DFT results

crystal & symmetry & functional & absorptive part ε2 of the interband dielectric function averaged from 800 to 2500 nm \\
\hline
Sr2Rh2Al & Immm & r2SCAN meta-GGA & 17 \\
CoHf₂ & Pnma, No. 62 & r2SCAN meta-GGA & 26 \\
Ti4AsTe5 & C2/m & r2SCAN meta-GGA & 26 \\
NiTiTe2 & Cmce & r²SCAN+rVV10 & 16 \\